crystal  space group  system  method  remark  result  experiment
Sm4N2S3  C2/m  -  r²SCAN+SOC  -  intrinsic electrical conductivity divided by the relaxation time at 900 K 0.00053 ×10¹⁸ per Ω m s  -
Mg2CdZn2O5  R-3m  -0.75% uniaxial strain along [1-100]  PBEsol  -  lowest zone-center optical phonon frequency (negative if imaginary) 71.80 cm⁻¹  -
Sr₂Au₂Ge  C2/m  -  r2SCAN  -  number of electrons in occupied 5d states per Au atom 9.8; occupied Au 5d band centre relative to E_F -4.55 eV; number of electrons in occupied 4s states per Ge atom 1.7; occupied Ge 4s band centre relative to E_F -8.15 eV; number of electrons in occupied 4p states per Ge atom 3.7; occupied Ge 4p band centre relative to E_F -2.08 eV  -
BaRuIrO₆  P312  -  r2SCAN  -  vibrational free energy F_vib at T = 50 K 65 meV/atom; vibrational free energy F_vib at T = 100 K 62 meV/atom; vibrational free energy F_vib at T = 200 K 51 meV/atom; vibrational free energy F_vib at T = 298 K 33 meV/atom; vibrational free energy F_vib at T = 600 K -59 meV/atom; vibrational free energy F_vib at T = 1000 K -237 meV/atom  -
Ag₆ZnGa₅  C2/m  -  r2SCAN  -  ε″ (interband, 3 eV) 7.6; ε″ (interband, 5 eV) 4.4  -
NpAm₂O₆  P3̄m1  -  r²SCAN+U  -  CIELAB lightness L* 42; color coordinate a* -2; colour coordinate b* 1; colour coordinate C* (CIELAB) 2  -
ordered Ga₀.₂Al₀.₈Sb  I4̄m2  -  MACE-MPA-0 (machine-learned potential)  without LO-TO splitting  maximum zone-center phonon frequency (no LO-TO splitting) 290 cm⁻¹  -
DyCl3  Cmcm  -  r²SCAN+rVV10  4f levels left out  energy above the ground-state hull 0.0 meV/atom; mass density 4.76 g/cc  DyCl3 (monoclinic, C2/m): density = 3.6 g/cm³ (298 K, air displacement)
Be₂HgZnSe₄  Cm  +1.8% shear strain between [100] and [010]  r2SCAN  -  lowest zone-center optical phonon frequency (negative if imaginary) 28.55 cm⁻¹; average high-frequency dielectric constant 6.851; direction-averaged n(0) 2.618  -
AgMgCr₄Se₈  F4̄3m  -  r2SCAN  -  average second-order on-site IFC of Ag atoms 74 N/m; average second-order on-site IFC of Mg atoms 93 N/m; average second-order on-site IFC of Cr atoms 142 N/m; average second-order on-site IFC of Se atoms 122 N/m  -
MgSiPAs  Cc  -  r²SCAN+D4  -  average high-frequency dielectric constant 8.204; direction-averaged n(0) 2.864  -
Ag₂Ga₂Se₃S  C2  -  r2SCAN  signs depend on the cell's orientation  NLO coefficient d16 -27.6 pm/V; NLO coefficient d14 22.7 pm/V; NLO coefficient d23 21.9 pm/V; NLO coefficient d22 -5.53 pm/V  -
KCuHfS₃  Cmcm  hole-type charge carriers  HSE06+SOC  -  maximum PF/τ at 300 K 8.0 ×10¹⁰ W/(m K² s); maximum PF/τ at 600 K 16 ×10¹⁰ W/(m K² s); maximum PF/τ at 900 K 27 ×10¹⁰ W/(m K² s)  -
Ni₂ZnGe(111)  Fm3̄m  outermost layer Ni, subsurface Ge  r2SCAN  -  WF 4.42 eV  -
Ba5Ga2Al3Sn  P-6m2  -  r2SCAN  -  real part of the dielectric constant at a wavelength of 633 nm 2.6; optical dielectric constant (imaginary part, 633 nm) 19  -
OsSbSe  P2₁/c  -  r2SCAN  -  bulk/shear modulus ratio 1.49; longitudinal speed of sound 5.08 km/s; transverse wave speed c_T 3.02 km/s; average elastic wave velocity v_m 3.35 km/s; T_D 366 K; amorphous limit of the lattice thermal conductivity 0.84 W/m·K  -